Al2FeLa3O9 in Cmmm, orthorhombic was studied in PET-OMat-S (machine-learned potential), where its unit cell volume equals 335.8 Å³ and its number of formula units Z equals 2.

Br2La2O7Ta2 in C2/m, monoclinic was studied in r2SCAN, where its unit cell volume equals 885.0 Å³ and its number of formula units Z equals 4.